First-principles data

## MoS3 (molybdenum trisulfide) [#2]
r²SCAN+rVV10 results
conventional cell volume (Z = 4): 335.7 Å³

## CdAt3 [C2]
PET-MAD-S 1.6 (machine-learned potential) results
conventional cell volume (Z = 4): 740.5 Å³
volume per atom: 46.28 Å³